Calculated properties

Crystal & Symmetry & Method & Result \\
\hline
B19 WIr & Pmma & PET-OMAD-S (machine-learned potential) & conventional cell volume 58.89 Å³; number of atoms in the cell 4 \\
tetragonal CuKF$_{4}$ & #140 & HSE06+D3 & unit cell volume 366.5 Å³; number of atoms in the cell 24 \\
tetragonal Bi$_{2}$UY & #123 & LDA & cell volume V 117.8 Å³; number of formula units Z 1 \\
monoclinic ordered CuZn$_{0.5}$Cd$_{0.5}$VO$_{4}$ & #12 & r2SCAN+D3(BJ)-ATM & unit cell volume 324.0 Å³; number of atoms in the cell 28; volume per atom 11.57 Å³ \\
Ti2CN & Pnnm & HSEsol & conventional cell volume 76.04 Å³; number of formula units Z 2 \\
monoclinic Sn$_{4}$Al$_{4}$Sc$_{3}$Y & #8 & PBEsol & volume of the unit cell (Z = 2) 511.8 Å³; volume per atom 21.32 Å³ \\
WC-type molybdenum phosphide & - & revPBE & volume of the unit cell (Z = 1) 29.34 Å³ \\
Ba2Ga2I & P63/mmc & r2SCAN+rVV10 & volume of the conventional unit cell 339.2 Å³; number of formula units Z 2 \\